We ran RPA@r²SCAN on wurtzite TeZn and found that its energy relative to zinc blende is 2.18 meV/atom.